DFT results

1. LaRhGe2 (Cmcm): r2SCAN TCR at 300 K 0.35 % per K, electrical resistivity at 77 K 5.8 micro-ohm cm, lowest 8 nm nanowire resistivity among the three axes at 300 K 29 micro-ohm cm, electronic mean free path λ at T = 300 K weighted by contribution to the current 5.0 nm, Drude momentum relaxation time at 300 K 7.4 fs, Wiedemann–Franz electronic thermal conductivity at 300 K 24 W/m-K